First-principles data

Compound	Symmetry	Case	Method	Result
trigonal Sb$_2$SrZn$_2$	P$\bar{3}$m1, no. 164	-	r²SCAN+rVV10	B/G 2.86; compressional wave velocity 3.58 km/s; transverse acoustic velocity 1.75 km/s; Debye sound velocity v$_D$ 1.96 km/s; T$_{Debye}$ 195 K; theoretical minimum κ$_L$ 0.44 W/(m K)
rhombohedral ordered In$_{0.5}$Ga$_{1.5}$NAs	R3m, no. 160	-	PET-OMat-S (machine-learned potential)	softest optical mode frequency at q = 0 (negative if unstable) 37.60 1/cm
rhombohedral C$_2$GaNaO$_6$	R$\bar{3}$, no. 148	-	r2SCAN	electron band mass 0.92 m_0
orthorhombic AgAl$_3$As$_2$Te$_2$	Cmm2, no. 35	-	r²SCAN+rVV10	net spin moment 0.00 μ_B/atom
tetragonal FeGeO$_4$Zn	P4$_1$22, no. 91	-	r²SCAN+U shifted to the HSE06 gap	theoretical absorption onset relative to the band gap 1.30 eV; direct absorption edge (α = 10 μm⁻¹) 4.51 eV; direct contribution to the absorption coefficient at 589 nm 0.026 per μm; photovoltaic efficiency limit of a 0.5 μm film from direct optical transitions 6.5 %
tetragonal LuRbSe$_4$	P4/nbm, no. 125	-	r²SCAN+rVV10	enthalpy of formation -1.31 eV per atom
2H-WS2	P63/mmc	-1% biaxial strain in the (0001) plane	r²SCAN+D3(BJ)	ε$_{zz}$ (z normal to the (0001) plane) 0.376 %
monoclinic Ac$_2$K$_3$S$_6$Sm	C2/m, no. 12	-	r²SCAN+rVV10	mean atomic volume 29.4 A^3/atom
Ti2Mn5AlB2	P4/mbm	-	r2SCAN	boron 2p occupation number per atom 2.8; occupied B 2p band center relative to the Fermi level -3.79 eV
orthorhombic Ca$_5$Pd	Pmma, no. 51	-	r2SCAN	imaginary part of the interband dielectric function at 3 eV 2.7; imaginary part of the interband dielectric function at 5 eV 2.7
rhombohedral CoGaSe$_8$V$_3$	R3m, no. 160	-	r2SCAN	electron band mass 39.00 m_0
tetragonal AgCuIn$_{10}$S$_{16}$	P$\bar{4}$m2, no. 115	-	r2SCAN	hull distance 0.0 meV/atom; atomisation energy per atom 3.52 eV per atom; mass per unit volume 4.82 g/cm3
Si-III	-	-	r2SCAN	vibrational contribution to the free energy at 50 K 58 meV/atom; vibrational contribution to the free energy at 100 K 57 meV/atom; vibrational contribution to the free energy at 200 K 48 meV/atom; vibrational contribution to the free energy at 298 K 31 meV/atom; vibrational contribution to the free energy at 600 K -59 meV/atom; vibrational contribution to the free energy at 1000 K -234 meV/atom
triclinic C$_8$H$_{17}$NO$_8$	P$\bar{1}$, no. 2	-	r²SCAN+rVV10	m$_h$* (∥ a) 2.1 m_0; effective hole mass along a direction tilted 17° from the normal to the a–b plane 25 m_0
CuV2Se2S2	F-43m	-	r2SCAN	enthalpy of formation -0.92 eV per atom
monoclinic NpSbSe$_4$	C2/m, no. 12	-	r²SCAN+rVV10	selenium 4p occupation number per atom 4.3; occupied Se 4p band center relative to the Fermi level -2.22 eV